Calculations on C14H18O6 in #2 with r2SCAN+rVV10 yield a 44 component of the elastic stiffness tensor in Voigt notation of 23.5 GPa, a 55 component of the elastic stiffness tensor in Voigt notation of 14.0 GPa, a 66 component of the elastic stiffness tensor in Voigt notation of 13.2 GPa, a 14 component of the elastic stiffness tensor in Voigt notation of -10.9 GPa, a 15 component of the elastic stiffness tensor in Voigt notation of 7.6 GPa and a 16 component of the elastic stiffness tensor in Voigt notation of -6.0 GPa. Calculations on ordered TiTe1.5Se0.5 in #6 with r2SCAN+rVV10 yield an unscreened plasma energy of the conduction electrons of 1.94 eV, a lowest of the three principal unscreened plasma energies of 0.79 eV, a lowest volume plasmon energy E_p of 18.08 eV, an α_s (opaque sample) of 55 %, a fraction of daylight transmitted by a 10-nm-thick film of 46 % and a spectral width of the hyperbolic regime of 0.10 eV. With PBEsol, we obtain for ordered Hg0.375Cd0.625S in #160 a formation energy per atom of -0.48 eV per atom. With r2SCAN, we obtain for Ba2Sr6Ag in Fm-3m a saturation magnetic polarisation J_s of 0.007 T and a spin polarization at the Fermi level of 5 %. With r2SCAN+rVV10, we obtain for C8H7CoNO5 in #2 a bulk/shear modulus ratio of 2.22, a P-wave velocity V_P of 4.94 km/s, a transverse sound velocity of 2.62 km/s, a Debye-averaged speed of sound of 2.93 km/s, a Debye temperature of 417 K and a minimum lattice thermal conductivity of 1.3 W/m·K. Calculations on Ba2Sr(PO4)2 in R-3m with r2SCAN yield an optical permittivity ε_opt of 3.07, an index of refraction of 1.75, a birefringence of 0.007, a sub-gap reflectivity R of 0.075, a high-frequency polarizability α_∞ of 18.0 Å³ per formula unit and a frequency of the highest polar LO mode of 1155 cm-1. Calculations on a S_O center in double perovskite Ba2LiOsO6 (16.7% S) with r2SCAN yield a unit-cell edge length a of 8.455 Å, a mean separation between the doped site and its nearest neighbour (NN) of 2.329 Å and a change in average atomic volume of 14.08 %. With r2SCAN, we obtain for Sr2RhIrN2 in Pmmm a 11 component of the elastic stiffness tensor in Voigt notation of 404 GPa, a 12 component of the elastic stiffness tensor in Voigt notation of 50.3 GPa, a 13 component of the elastic stiffness tensor in Voigt notation of 48.3 GPa, a 22 component of the elastic stiffness tensor in Voigt notation of 312 GPa, a 23 component of the elastic stiffness tensor in Voigt notation of 50.6 GPa and a 33 component of the elastic stiffness tensor in Voigt notation of 124 GPa. Calculations on a Li_Sr center in SrSnO3 in #63 with DD-RSH-CAM (remark: further charges may be stable) yield a (0/-1) charge transition level above the VBM of 2.00 eV and a (0/-1) charge transition level below the CBM of 3.47 eV. Calculations on Ag4Zn2Al in Cmmm with r2SCAN yield a volume per atom of 17.0 Å^3/atom. With r2SCAN, we obtain for YTi2Co3 in #123 (remark: metallic, and in good metals electrons carry most of the heat) a bulk/shear modulus ratio of 1.67, a P-wave velocity V_P of 5.83 km/s, a transverse sound velocity of 3.37 km/s, a Debye-averaged speed of sound of 3.74 km/s, a Debye temperature of 450 K and a minimum lattice thermal conductivity of 1.1 W/m·K. Calculations on the HoPt2Si(1 0 1) surface in #62 (terminated by Ho over Ho and Pt2Si) with r2SCAN yield a specific surface energy of 1.49 J/m^2. With MS1, we obtain for Ag3AlGa2O6 in #12 (-1% uniaxial strain along [001]) a theoretical band gap of 1.09 eV. Calculations on Ni3In in #221 with r2SCAN yield a nearest-neighbour bond length d(Ni–In) of 2.62 Å and a nearest-neighbour spacing d(Ni–Ni) of 2.62 Å. Calculations on Al(111) [Fm-3m] on a MoO2(010) [P21/c] substrate, fit 3 with r2SCAN+rVV10 yield a separation work of 2.83 J/m^2, a minimum interfacial distance of 1.84 Å and a work function difference (Al minus MoO2) of -2.10 eV. Calculations on C14H10Br2 in #14 (at 1 GPa) with HSE06+D3 yield a theoretical minimum direct energy gap of 4.538 eV and a harmonic mean of the directional hole effective masses of 4.841 m₀.